{"compound": "B1 yttrium monoselenide", "method": "DFT (PBEsol)", "unit cell volume (8 atoms) [Å³]": 184.4, "volume per atom [Å³]": 23.04}